Simulation summary

1. trigonal NiCo$_2$Fe$_3$ (P3m1): r2SCAN (remark: not the ground state; doubtful) unit cell volume (6 atoms) 68.68 Å³, volume per atom 11.45 Å³
2. rhombohedral AgCo (R-3m): EAM (force field) volume of the unit cell (hexagonal axes) 85.78 Å³, number of atoms in the cell 6
3. orthorhombic GaAlIr$_2$O$_8$ (Imm2): r2SCAN volume of the unit cell 240.0 Å³, number of formula units Z 2, volume per atom 9.998 Å³
4. cubic CrGe$_4$ (Im-3m): GAM cell volume 192.7 Å³, number of atoms in the cell 10
5. monoclinic CrHo$_2$O$_2$S$_4$ (P2$_1$/c): r2SCAN+rVV10 unit cell volume (Z = 8) 1161 Å³
6. orthorhombic SnInSb$_2$ (Cmmm): mBEEF volume of the unit cell (Z = 2) 224.5 Å³
7. orthorhombic ZnSn$_2$O$_3$ (Pmmn): HSE06+D3 volume of the unit cell (12 atoms) 210.1 Å³, volume per atom 17.51 Å³
8. silicon clathrate IV: r2SCAN volume of the conventional unit cell 928.0 Å³, number of atoms in the cell 40
9. monoclinic BiCsSI$_2$ (P2$_1$/m): r2SCAN volume of the unit cell 421.5 Å³, number of formula units Z 2
10. hexagonal NbSnSe$_2$ (P-6m2): r2SCAN+rVV10 volume of the unit cell (Z = 1) 93.80 Å³
11. AuCu3-type Ga$_3$Sc: r2SCAN conventional cell volume 67.69 Å³, number of atoms in the cell 4, volume per atom 16.92 Å³
12. trigonal Sn$_2$SSe$_3$ (P-3m1): r2SCAN+rVV10 volume of the conventional unit cell 306.9 Å³, number of formula units Z 2, volume per atom 25.58 Å³
13. monoclinic lithium tetrasilicate (C2): r2SCAN conventional cell volume 415.8 Å³, number of formula units Z 2
14. trigonal PtTiSSe$_3$ (P3m1): rVV10 unit-cell volume (6 atoms) 130.3 Å³
15. La2Ir4Ge3As (P-4m2): r2SCAN unit-cell volume 187.2 Å³, number of atoms in the cell 10, volume per atom 18.72 Å³
16. tetragonal Sn$_3$GeO$_8$ (P-4m2): rigid-ion Morse (force field) unit-cell volume 149.9 Å³, number of formula units Z 1, volume per atom 12.49 Å³
17. YNi2Si2 (I4/mmm): r2SCAN volume of the unit cell 147.9 Å³, number of atoms in the cell 10
18. rhombohedral In$_2$AgAu$_2$Pd$_3$ (R3m): SevenNet-0 (machine-learned potential) conventional cell volume (hexagonal axes, 24 atoms) 425.5 Å³
19. tetragonal NH$_4$AgCl$_4$ (P-4): r2SCAN+rVV10 conventional cell volume (10 atoms) 181.3 Å³, volume per atom 18.13 Å³
20. orthorhombic Cu$_3$Al (Pmmn): PET-MAD-S 1.6 (machine-learned potential) volume of the conventional unit cell (Z = 2) 96.25 Å³, volume per atom 12.03 Å³
21. LaVO4 (I41/a): AM05+U conventional cell volume (24 atoms) 321.3 Å³
22. rhombohedral NbTiC$_2$ (R-3m): PBE volume of the conventional unit cell (hexagonal axes) 128.6 Å³, number of formula units Z 3, volume per atom 10.72 Å³
23. tetragonal ZnPt$_2$Au (I-4m2): HISS volume of the conventional unit cell (8 atoms) 123.0 Å³, volume per atom 15.37 Å³
24. LiPd2H (I4/mmm): r2SCAN cell volume V 87.52 Å³, number of formula units Z 2, volume per atom 10.94 Å³